First-principles data

1. P2/c NiWO4 (120)/Pnna GeAsSe (001) heterojunction: r²SCAN+rVV10 with HSE06 band edges valence band step from GeAsSe to NiWO4 -1.20 eV, conduction band step from GeAsSe to NiWO4 0.407 eV
2. Pnma SrZnO2 (101)/P63mc CdS (10-10) heterojunction: r²SCAN+rVV10 with HSE06 band edges valence band step from CdS to SrZnO2 -0.599 eV, conduction band step from CdS to SrZnO2 1.06 eV
3. P-3m1 SrZn2As2 (0001)/Pmn21 Cu2ZnSiS4 (010) heterojunction: r²SCAN+rVV10 with HSE06 band edges valence band step from Cu2ZnSiS4 to SrZn2As2 1.17 eV, conduction band step from Cu2ZnSiS4 to SrZn2As2 -0.44 eV
4. F-43m CdTe (100)/F-43m InSb (100) heterojunction, fit 2: r²SCAN+rVV10 with dielectric-dependent hybrid r²SCAN band edges valence band step from InSb to CdTe -0.62 eV [lab value: the interface of InSb with CdTe: valence band offset 0.87 eV (in size, (100) face, room temperature deposit, not ordered, abrupt interface, soft X-ray photoemission)]
5. C2/m As2Te3(100) on P63mc PbI2(0001) [4H polytype]: r²SCAN+rVV10 with HSE06 band edges valence band step from PbI2 to As2Te3 1.67 eV, conduction band step from PbI2 to As2Te3 0.136 eV
6. P-3m1 Ge2Sb2Te5(0001) on I4/mmm Bi2O2Se(103): r²SCAN+rVV10 with HSE06 band edges valence band step from Bi2O2Se to Ge2Sb2Te5 0.652 eV
7. P-6m2 GaSe (0001)/Fm-3m ZrO2 (111) heterojunction: r²SCAN+rVV10 with HSE06 band edges valence band step from ZrO2 to GaSe 1.95 eV, conduction band step from ZrO2 to GaSe -1.26 eV
8. Pm-3m TlCl(110) on Pnma SrTa2O6(100): r²SCAN+rVV10 with HSE06 band edges valence band step from SrTa2O6 to TlCl 1.53 eV, conduction band step from SrTa2O6 to TlCl -1.01 eV
9. Cccm SrGa2Te4 (010)/P3121 Te (10-10) heterojunction: r²SCAN+rVV10 with HSE06 band edges valence band step from Te to SrGa2Te4 0.01 eV, conduction band step from Te to SrGa2Te4 0.44 eV
10. I41/a BaMoO4 (112)/R-3c Ba3W2O9 (11-23) heterojunction: r²SCAN+rVV10 with HSE06 band edges valence band step from Ba3W2O9 to BaMoO4 -0.727 eV, conduction band step from Ba3W2O9 to BaMoO4 -0.126 eV
11. I-42d AgAlTe2(110) on P21/m HfS3(001): r²SCAN+rVV10 with HSE06 band edges valence band step from HfS3 to AgAlTe2 1.02 eV, conduction band step from HfS3 to AgAlTe2 1.04 eV
12. R-3c RhF3 (0001)/R-3c Al2O3 (0001) heterojunction, fit 2: r²SCAN+rVV10 with HSE06 band edges valence band step from Al2O3 to RhF3 -0.250 eV, conduction band step from Al2O3 to RhF3 -5.24 eV
13. I41/amd TbVO4 (100)/P42/nmc ZrO2 (101) heterojunction: r²SCAN+rVV10 with HSE06 band edges (remark: 4f levels left out) valence band step from ZrO2 to TbVO4 0.0921 eV, conduction band step from ZrO2 to TbVO4 -1.14 eV
14. Pbam PbZrO3 (001)/C2/m Ga2O3 (100) heterojunction: r²SCAN+rVV10 with HSE06 band edges valence band step from Ga2O3 to PbZrO3 1.26 eV, conduction band step from Ga2O3 to PbZrO3 0.628 eV
15. Pm-3m CsPbF3 (110)/Fd-3m Ge (110) heterojunction: r²SCAN+rVV10 with HSE06 band edges valence band step from Ge to CsPbF3 -1.47 eV, conduction band step from Ge to CsPbF3 0.617 eV
16. I-42d CuAlSe2 (101)/I-42d AgAlS2 (101) heterojunction: r²SCAN+rVV10 with HSE06 band edges (remark: not checked against measurements) valence band step from AgAlS2 to CuAlSe2 1.03 eV, conduction band step from AgAlS2 to CuAlSe2 0.14 eV
17. F-43m CuI (110)/F-43m InP (110) heterojunction: r²SCAN+rVV10 with dielectric-dependent hybrid r²SCAN band edges (remark: not checked against measurements) valence band step from InP to CuI 0.04 eV, conduction band step from InP to CuI 1.44 eV
18. I4/m Ba2CaWO6 (101)/P63/mmc MoSe2 (0001) heterojunction: r²SCAN+rVV10 with HSE06 band edges valence band step from MoSe2 to Ba2CaWO6 0.489 eV, conduction band step from MoSe2 to Ba2CaWO6 3.33 eV
19. I4/mmm SnF4 (001)/P63/mmc SrCuAs (10-10) heterojunction: r²SCAN+rVV10 with HSE06 band edges valence band step from SrCuAs to SnF4 -4.96 eV, conduction band step from SrCuAs to SnF4 0.06 eV
20. P-3m1 MgAl2C2 (0001)/I4/mmm RbAgO (100) heterojunction: r²SCAN+rVV10 with HSE06 band edges valence band step from RbAgO to MgAl2C2 2.10 eV, conduction band step from RbAgO to MgAl2C2 1.74 eV
21. Fm-3m Xe(110) on I-42d CuInS2(110): r²SCAN+rVV10 with HSE06 band edges valence band step from CuInS2 to Xe -2.65 eV, conduction band step from CuInS2 to Xe 3.13 eV
22. P41212 SiO2(001) on Fm-3m LaP(100): r²SCAN+rVV10 with HSE06 band edges valence band step from LaP to SiO2 -3.85 eV, conduction band step from LaP to SiO2 3.63 eV
23. P-3m1 Pr2O2Se (0001)/I-42d CuBS2 (110) heterojunction: r²SCAN+rVV10 with HSE06 band edges (remark: 4f levels left out) valence band step from CuBS2 to Pr2O2Se -0.15 eV, conduction band step from CuBS2 to Pr2O2Se 0.12 eV
24. Pnnm In4Se3 (010)/Pm-3m Mg3NF3 (100) heterojunction: r²SCAN+rVV10 with HSE06 band edges valence band step from Mg3NF3 to In4Se3 2.21 eV, conduction band step from Mg3NF3 to In4Se3 -2.65 eV
25. P-3m1 SnS2(0001) on F-43m GaN(111)A: r²SCAN+rVV10 with HSE06 band edges valence band step from GaN to SnS2 0.75 eV, conduction band step from GaN to SnS2 0.03 eV
26. Pnma LaYO3 (100)/I4/mmm Ba2SnO4 (001) heterojunction: r²SCAN+rVV10 with HSE06 band edges valence band step from Ba2SnO4 to LaYO3 -0.173 eV, conduction band step from Ba2SnO4 to LaYO3 1.76 eV
27. P42/mbc PdSe(001) on P-43m Cu3TaTe4(100): r²SCAN+rVV10 with HSE06 band edges valence band step from Cu3TaTe4 to PdSe 0.204 eV, conduction band step from Cu3TaTe4 to PdSe -0.520 eV
28. P63mc InN (0001)A/Pnma Ca2GeO4 (101) heterojunction: r²SCAN+rVV10 with HSE06 band edges valence band step from Ca2GeO4 to InN 2.02 eV, conduction band step from Ca2GeO4 to InN -2.74 eV
29. P63/mmc InGaO3 (0001)/Fm-3m CeO2 (111) heterojunction: r²SCAN+rVV10 with HSE06 band edges valence band step from CeO2 to InGaO3 -0.406 eV, conduction band step from CeO2 to InGaO3 -0.587 eV
30. I-42d CuInSe2 (110)/P-4m2 AlInAs2 (112) [zincblende (110)] heterojunction, fit 2: r²SCAN+rVV10 with dielectric-dependent hybrid r²SCAN band edges (remark: not checked against measurements) valence band step from AlInAs2 to CuInSe2 0.02 eV, conduction band step from AlInAs2 to CuInSe2 -0.80 eV
31. F-43m ZnTe (110)/Pnma LaYO3 (001) heterojunction: r²SCAN+rVV10 with HSE06 band edges valence band step from LaYO3 to ZnTe 1.98 eV, conduction band step from LaYO3 to ZnTe -2.34 eV
32. P4/nmm LaOF(100) on Imma SiB3(110): r²SCAN+rVV10 with HSE06 band edges valence band step from SiB3 to LaOF -2.35 eV, conduction band step from SiB3 to LaOF 1.86 eV